Computed values

With DFT (r2SCAN), we obtain for Cs$_{2}$NaSbF$_{6}$ in Fm-3m a mass per unit volume of 4.66 g/cc, a decomposition energy (negative if stable) of 64 meV/atom and an E$_{coh}$ per atom of 3.82 eV atom⁻¹.
Calculations on Sc$_{2}$WO$_{6}$ in Pbcn with DFT (r2SCAN) yield a mass per unit volume of 5.91 g/cc, a decomposition energy (negative if stable) of -6 meV/atom and an E$_{coh}$ per atom of 6.88 eV atom⁻¹.
Calculations on Tl$_{2}$Pb$_{2}$Te$_{3}$ in R-3m with r2SCAN+rVV10 yield a mass per unit volume of 8.12 g/cc and an E$_{coh}$ per atom of 3.03 eV atom⁻¹.
With r2SCAN+rVV10, we obtain for amorphous Ta76Ba15Ge9 oxide (remark: a learned potential made the glass) a dens. of 7.04 g/cc.
With DFT (r2SCAN), we obtain for YVNi4 in F-43m (remark: not the ground state) a mass per unit volume of 7.570 g/cc, a mean distance to the closest neighbouring atom of 2.561 Å, a lattice parameter a of 6.901 Å and an average V-site bond length (16 nearest neighbors) of 2.891 Å.
Calculations on In$_{3}$Sn$_{3}$Sb$_{2}$ in P-4m2 with DFT (r2SCAN) yield a mass per unit volume of 5.54 g/cc, an E$_{coh}$ per atom of 2.83 eV atom⁻¹ and a density of states at the Fermi level of 0.17 per eV per atom.
In experiments on HfS3 (P21/m), the density is 5.7 g/cm³. With r2SCAN+rVV10, we obtain for hafnium trisulfide in Cmcm (remark: elastically unstable) a mass per unit volume of 5.47 g/cc.
With r2SCAN+rVV10, we obtain for amorphous 48.7Al$_{2}$O$_{3}$·19.3B$_{2}$O$_{3}$·31.9SiO$_{2}$ (remark: a learned potential made the glass) a mass density ρ$_{m}$ of 2.653 g/cc, a Young's modulus of 95.841 GPa, a ⟨CN_cation⟩ of 4.073, a mean bond length ⟨d⟩ of 1.699 Å and a per-atom formation energy of -2.980 eV atom⁻¹.
Calculations on V$_{3}$Al$_{2}$ in C2/c with DFT (r2SCAN) yield a mass per unit volume of 4.92 g/cc.
With DFT (r2SCAN), we obtain for amorphous Ti$_{56}$Ta$_{18}$Zr$_{12}$Si$_{14}$ (remark: a learned potential made the glass) a mass density ρ$_{m}$ of 7.011 g/cc, a mean coordination number ⟨r⟩ of 12.18, a mean bond length ⟨d⟩ of 2.925 Å and a per-atom formation energy of -0.129 eV atom⁻¹.
With r2SCAN+D4, we obtain for Bi$_{8}$Te$_{3}$ in R-3m a mass per unit volume of 8.75 g/cc, a decomposition energy (negative if stable) of 6 meV/atom and a density of states at the Fermi level of 0.05 per eV per atom.
Experiment gives SnB4O7 (β, Pmn21) a density of 4.44 g/cm³ (calculated from X-ray cell). With DFT (r2SCAN), we obtain for tin tetraborate in P2/c a mass per unit volume of 3.50 g/cc, a decomposition energy (negative if stable) of 46 meV/atom and an E$_{coh}$ per atom of 6.31 eV atom⁻¹.
With DFT (r2SCAN), we obtain for Sr$_{6}$Ge in P2$_{1}$/c a mass per unit volume of 2.98 g/cc, an E$_{coh}$ per atom of 2.36 eV atom⁻¹ and a density of states at the Fermi level of 0.42 per eV per atom.
Calculations on amorphous Fe$_{39}$Co$_{31}$Ta$_{10}$B$_{20}$ with DFT (r2SCAN) (remark: a learned potential made the glass) yield a dens. of 9.22 g/cc.
With r2SCAN+rVV10, we obtain for KSrBi in Pnma a mass per unit volume of 4.53 g/cc, a decomposition energy (negative if stable) of -38 meV/atom and an E$_{coh}$ per atom of 2.69 eV atom⁻¹.
Calculations on La$_{2}$PdAu$_{3}$Si$_{4}$ in P-4m2 with DFT (r2SCAN) yield a mass per unit volume of 9.32 g/cc.